Simulation summary

- rhombohedral Pb2Zn5S5Te2 in R3m, rhombohedral: vdW-DF2 volume of the unit cell (hexagonal axes) 1214 Å³, number of formula units Z 3, volume per atom 28.89 Å³